Simulation summary

formula & symmetry & method & result \\
\hline
cubic BaGaH$_{5}$ & F$\bar{4}$3m & a learned potential, harmonic, at constant volume, on a structure that the potential relaxed and DFT didn't & MLIP harmonic C$_{V}$(298 K) 90.3 J/(mol K) \\
cubic DyPdBi & F$\bar{4}$3m & PBEsol, quasi-harmonic to first order, at constant pressure, with the electrons' part, if any & isobaric heat capacity C$_{p}$ at 300 K (PBEsol) 74.4 J/(mol K) \\
hexagonal Zr$_{2}$B$_{2}$S & P6$_{3}$/mmc & PBEsol, harmonic & ratio of upper to lower edge frequency of the lowest phonon band gap (PBEsol, 1 if no gap) 1.09; harmonic ZPVE at the GGA-PBEsol level 70.3 meV atom⁻¹; S$_{vib}$ (298 K, PBEsol) 82.5 J/(mol K) \\
cubic ordered Sn$_{0.75}$Si$_{0.25}$ & F$\bar{4}$3m & r2SCAN, quasi-harmonic to first order, at constant pressure, with the electrons' part, if any & C$_{P}$ (r²SCAN, T = 300 K) 23.5 J/(mol K) \\